Simulation summary

Crystal & Symmetry & Theory & Intensity reflection coefficient at 450 nm [%] & Intensity reflection coefficient at 550 nm [%] & Intensity reflection coefficient at 633 nm [%] & Intensity reflection coefficient at 650 nm [%] \\
\hline
tetragonal Zn2Pt9Zr & P4/mmm & DFT-r2SCAN & 66 & 62 & 56 & 55 \\
orthorhombic IrMgSb & Pnma & DFT-r2SCAN & 45 & 44 & 44 & 47 \\
trigonal ScY3C2Te2 & P3m1 & DFT-r2SCAN & 27 & 40 & 38 & 37 \\
tetragonal GaZn2RhSr & P4/mmm & DFT-r2SCAN & 47 & 40 & 39 & 39 \\
orthorhombic Ga4Ni5Ca2 & Fmmm & DFT-r2SCAN & 42 & 53 & 59 & 60 \\
Ca5Pd2Ga & I4/mcm & DFT-r2SCAN & 59 & 58 & 64 & 64 \\
monoclinic Ni2Fe2W & C2/m & DFT-r2SCAN & 58 & 57 & 59 & 59 \\
orthorhombic YTe2 & Immm & r2SCAN+rVV10 & 27 & 27 & 40 & 41 \\
orthorhombic InZn2Mg3 & Cmmm & DFT-r2SCAN & 81 & 71 & 79 & 82 \\
orthorhombic Ga4IrY & Pmma & DFT-r2SCAN & 58 & 57 & 58 & 58 \\
orthorhombic Zn3Pt & Pmmn & DFT-r2SCAN & 43 & 67 & 73 & 74 \\
orthorhombic Zn3Ba2 & Cmce & DFT-r2SCAN & 57 & 54 & 56 & 56 \\